{"formula": "Ba2LaInO5", "sg": "Pna21", "xc": "r²SCAN", "mass per unit volume [g/cm³]": 6.30, "cohesive energy per atom [eV per atom]": 5.51}
{"formula": "CsTiBO₄", "sg": "#186", "xc": "r²SCAN", "mass per unit volume [g/cm³]": 3.92, "energy relative to competing phases [meV atom⁻¹]": 44, "cohesive energy per atom [eV per atom]": 6.07}
{"formula": "Cs₂TlAgF₆", "sg": "#225", "xc": "r²SCAN", "mass per unit volume [g/cm³]": 5.98, "energy relative to competing phases [meV atom⁻¹]": -25, "cohesive energy per atom [eV per atom]": 3.48}
{"formula": "Mn₅Ta₂O₁₂", "sg": "#148", "xc": "r²SCAN", "mass per unit volume [g/cm³]": 6.65, "cohesive energy per atom [eV per atom]": 5.91}